First-principles data

crystal, space group, method, result
Cd5S3Te2, R3m, HSE06, unit cell volume (hexagonal axes) 875.0 Å³; number of formula units Z 3; volume per atom 29.17 Å³
YNa2KBr3Cl3, P1, HSE06, cell volume (10 atoms) 314.9 Å³
cubic perovskite CaCsF3, -, PBEsol, unit cell volume 90.91 Å³; number of formula units Z 1
In5GaP2As4, Cm, TPSS, unit cell volume 653.1 Å³; number of atoms in the cell 24
ZrTi2SSe5, Cm, r2SCAN+rVV10, unit-cell volume (Z = 2) 411.3 Å³
ordered ZnS0.25Se0.5Te0.25, R3m, r2SCAN+SOC, "volume of the unit cell (hexagonal axes, 24 atoms) 559.7 Å³"
intermetallic Ti4AgBi, Cmmm, r2SCAN, unit cell volume 222.1 Å³; number of formula units Z 2
Mn4Co5Ga, R-3m, r2SCAN, "volume of the conventional unit cell (hexagonal axes, 30 atoms) 350.7 Å³"
CuPt-ordered Ga2PAs, R3m, GFN1-xTB (tight binding), cell volume (hexagonal axes) 277.9 Å³; number of formula units Z 3
intermetallic Ta2Ru4CoNi, P4/mmm, PBEsol, conventional cell volume 107.9 Å³; number of formula units Z 1
intermetallic ScAu2Sn, I4/mmm, r2SCAN+SOC, unit cell volume 155.8 Å³; number of formula units Z 2
L12 Sn3La, Pm-3m, revPBE, unit-cell volume 116.5 Å³; number of formula units Z 1
cubic GeSe, -, LDA, unit cell volume (Z = 4) 174.8 Å³
PaGeS, P4/nmm, r2SCAN, conventional cell volume 122.3 Å³; number of atoms in the cell 6
Ba2NI, R-3m, r2SCAN+rVV10, cell volume V (hexagonal axes) 375.4 Å³; number of atoms in the cell 12
Si2BON3, P21/m, r2SCAN, cell volume V (14 atoms) 146.7 Å³; volume per atom 10.48 Å³
InGa2Al3Sb6 (indium gallium aluminum antimonide), Pm, MACE-MPA-0 (machine-learned potential), unit cell volume (Z = 1) 370.0 Å³
PbVO3Cl, Pnma, r2SCAN+rVV10, unit cell volume 373.2 Å³; number of formula units Z 4
ordered Zn0.5Cd0.5Ni2O4, F-43m, LDA, unit-cell volume 555.5 Å³; number of atoms in the cell 56
intermetallic BaPt4Al, F-43m, r2SCAN+SOC, cell volume V (Z = 4) 459.6 Å³
SrBi4Cu3O12 (strontium bismuth copper oxide), Im-3, r2SCAN, volume of the unit cell 534.8 Å³; number of atoms in the cell 40; volume per atom 13.37 Å³
SrPd2P2 (strontium palladium phosphide), P4/mmm, LAK, unit cell volume (5 atoms) 93.25 Å³
HgCu2SiSeTe3, Cc, PET-MAD-S 1.6 (machine-learned potential), unit-cell volume (32 atoms) 863.9 Å³
Li2CN2, I4/mmm, r2SCAN+rVV10, cell volume 115.0 Å³; number of formula units Z 2